First-principles data

formula  symmetry  case  theory  remark  result
La3ScO6  Ia-3  -  r²SCAN  -  density 5.57 g/cm³; energy above competing phases 119 meV/atom; cohesive energy 6.93 eV/atom
cubic Sr₆NbO₈  Fm3̄m, #225  -  r²SCAN  -  largest spin moment within a sphere 0.42 μB
Ag5Pt5Sn2  Pmmm  -  r²SCAN  -  density of states within about 0.4 eV of the Fermi level 0.435 states/eV per atom
hexagonal V₄C₂GaSn  P6̄m2, #187  -  r²SCAN  -  volume 12.5 Å³/atom
SrScAs  P4/nmm  -  r2SCAN+rVV10  -  absorption of a small sphere in water (400 to 700 nm) 13 μm²/μm³; absorption of a small sphere in water (700 to 1350 nm) 12 μm²/μm³
ScAg2Au8  C2/m  -  r²SCAN  -  electrons per atom (filled shells, Sc 3d) 1.9; band centre from the Fermi level (filled shells, Sc 3d) -3.05 eV; electrons per atom (filled shells, Ag 4d) 9.9; band centre from the Fermi level (filled shells, Ag 4d) -4.57 eV; electrons per atom (filled shells, Au 5d) 9.7; band centre from the Fermi level (filled shells, Au 5d) -4.54 eV
zircon-type ZrSiO₄(100) on a hexagonal InGaO₃(0001) substrate  -  -  r2SCAN+rVV10 with HSE06 band edges  -  valence offset (film less substrate) 0.28 eV; conduction offset (film less substrate) 3.47 eV
hexagonal FrLuS₂  P6₃/mmc, #194  -  optB86b-vdW  doubtful: it includes the strain energy of another functional's geometry  formation energy -1.94 eV/atom
Ta4GaC2  Cmcm  -  r²SCAN  -  mean Bader basin volume (Ta) 13.7 Å³; mean Bader basin volume (Ga) 17.7 Å³; mean Bader basin volume (C) 11.6 Å³
α-CaAlF5  C2/c  O on F's site, site 4e at 0 0.06 0.25  HSE06  -  transition level above valence band (+1/0) 1.32 eV; transition level below conduction band (+1/0) 8.32 eV; transition level above valence band (0/-1) 4.09 eV; transition level below conduction band (0/-1) 5.54 eV
tetragonal Cu₂CdSiTe₄(103) on a B3 AlSb(110) substrate, lattice match 2  -  -  r2SCAN+rVV10 with HSE06 band edges  -  valence offset (film less substrate) 0.141 eV; conduction offset (film less substrate) -0.274 eV
orthorhombic BaLaAgSe₂S(011) slab  Cmcm, #63  outermost layer Ag, subsurface Se, from the bulk band edges  HSE06  -  surface electron affinity 3.62 eV
rhombohedral Ta₃Co₃Al₂  R32, #155  -  MACE-MPA-0 (machine-learned potential)  without LO-TO splitting  highest zone-center phonon 285 cm-1
zinc-blende GaN  F-43m  -2.4% uniaxial strain along [110], other dimensions held  Tersoff (force field)  -  energy relative to the unstrained cell 7.458 meV/atom; uniaxial stress, positive in tension -8.855 GPa
BaTi2F10  C2/c  -  r²SCAN  -  rms displacement at 298 K (F, a) 0.138 Å; rms displacement at 298 K (F, b) 0.124 Å; rms displacement at 298 K (F, c) 0.129 Å
Ag2SnF7  C2/c  -  r²SCAN  -  mean phonon frequency (Ag) 112 cm-1; mean phonon frequency (Sn) 208 cm-1; mean phonon frequency (F) 284 cm-1